According to r2SCAN, Mg3Cu4Al2 (C2/m, No. 12) has a 450 nm reflectance of 67 %, a 550 nm reflectance of 70 %, a 633 nm reflectance of 70 % and a 650 nm reflectance of 70 %.
According to r2SCAN, Sr3PtAg (Cmmm, No. 65) has a 450 nm reflectance of 36 %, a 550 nm reflectance of 53 %, a 633 nm reflectance of 58 % and a 650 nm reflectance of 58 %.
At the r2SCAN level, Cu3Au12Zn (P4/mmm, No. 123) shows a 450 nm reflectance of 44 %, a 550 nm reflectance of 59 %, a 633 nm reflectance of 81 % and a 650 nm reflectance of 84 %.
According to r2SCAN, Sc4Ni2RhGa (R-3m) has a 450 nm reflectance of 39 %, a 550 nm reflectance of 38 %, a 633 nm reflectance of 41 % and a 650 nm reflectance of 42 %.